At the LDA level, cubic V3Si shows a unit cell volume (8 atoms) of 98.19 Å³ and a volume per atom of 12.27 Å³.
According to BEEF-vdW, Ga2Al2P3Sb in C2 has a unit cell volume (16 atoms) of 368.2 Å³.
At the HSE06 level, Ni3Co2 in Cmmm, orthorhombic shows a unit cell volume (Z = 2) of 112.5 Å³.
At the r²SCAN+D3(BJ) level, Ge3Se2S4 in P-1, triclinic shows a volume of the unit cell (Z = 1) of 186.7 Å³.
According to HSE06, rocksalt GaN in Fm-3m, cubic has a cell volume (8 atoms) of 74.57 Å³.
According to PBE+D3(BJ), β-GaSe has a unit cell volume (8 atoms) of 197.2 Å³.
According to PET-OMat-S (machine-learned potential), PbSnSSe in R3m, rhombohedral has a cell volume (hexagonal axes) of 330.0 Å³ and a number of atoms in the cell of 12.
According to LDA+SOC, Fr2PIBr4 in I4mm has a cell volume of 596.1 Å³ and a number of atoms in the cell of 16.
According to r2SCAN, schreibersite (Fe2NiP) has a unit cell volume (Z = 8) of 355.7 Å³.
According to r2SCAN, ScTaN2O in Pmc21 has a cell volume V (10 atoms) of 120.6 Å³ and a volume per atom of 12.06 Å³.
At the PBEsol level, Sn3Ge3C2 in R3m, rhombohedral shows a unit cell volume (hexagonal axes) of 453.4 Å³ and a number of formula units Z of 3.
According to PBEsol, Cd2As3P in C2 has a unit cell volume of 285.5 Å³ and a number of formula units Z of 2.
According to MACE-MPA-0+D3(BJ) (machine-learned potential), Ga2Al3As3Sb2 in Imm2, orthorhombic has a volume of the unit cell of 500.7 Å³, a number of formula units Z of 2 and a volume per atom of 25.04 Å³.
According to r2SCAN, Sr7GaRu8F48 in P1, triclinic has a unit cell volume (64 atoms) of 861.4 Å³.
At the r²SCAN+D4 level, Ge2Sb2Po5 in P-3m1 shows a unit cell volume (Z = 1) of 287.7 Å³.
At the r²SCAN+rVV10 level, NdZnAsO in P4/nmm shows a volume of the conventional unit cell of 145.3 Å³ and a number of formula units Z of 2.
According to r2SCAN, Hf4Pb2C3 in P-3m1, trigonal has a cell volume of 159.3 Å³ and a number of atoms in the cell of 9.
At the r2SCAN level, Y2ScS3 in P63/mmc, hexagonal shows a conventional cell volume (12 atoms) of 241.1 Å³ and a volume per atom of 20.09 Å³.
At the r²SCAN+U+rVV10 level, α-VTeO4 shows a volume of the unit cell (24 atoms) of 310.3 Å³.
According to r2SCAN, Ca2InGa7 in P-4m2 has a cell volume of 208.7 Å³ and a number of formula units Z of 1.
According to r²SCAN+D3(BJ)-ATM, CaMgO2 in P3121, trigonal has a volume of the conventional unit cell of 164.5 Å³, a number of formula units Z of 3 and a volume per atom of 13.71 Å³.
At the vdW-DF2 level, (C2H3N)2(Br2) in C2/m shows a unit cell volume of 413.3 Å³, a number of formula units Z of 2 and a volume per atom of 14.76 Å³.
At the vdW-DF3-opt2 level, InCl3 in C2/m, monoclinic shows a cell volume V (Z = 4) of 420.5 Å³ and a volume per atom of 26.28 Å³.
According to r2SCAN, La4Pt3Ga16 in P4/mmm, tetragonal has a cell volume of 452.6 Å³ and a number of formula units Z of 1.